## Mn2Au3Sb3 (R3m)
r2SCAN+rVV10 results
net spin moment: 1.08 μB/atom

## rock-salt zirconium monophosphide
DFT (r2SCAN) results
net spin moment: 0.00 μB/atom

## NaY3Fe4Sn12 (Pm-3n)
DFT (r2SCAN) results
net spin moment: 0.00 μB/atom

## TmMg3 (Pm-3m), on the lattice of TmIn3
hybrid DFT (HSE06) results
net spin moment: 0.24 μB/atom

## TlCaVCl6 (P312)
r2SCAN+U+rVV10 results
net spin moment: 0.22 μB/atom

## Na2NpO2F4 (C2/m)
DFT (r2SCAN) results
net spin moment: 0.00 μB/atom

## TaVSn (Cmcm)
DFT (r2SCAN) results
net spin moment: 0.00 μB/atom

## GaSiO3 (P43212)
r2SCAN+rVV10 results
net spin moment: 0.00 μB/atom